First-principles data

[r2SCAN+rVV10] Cs2ReOCl5 (I4mm): E(VB) − E(VB−1) = 1.88 eV
[DFT (r2SCAN)] YTaSi (P4/nmm): V/N = 20.7 Å^3/atom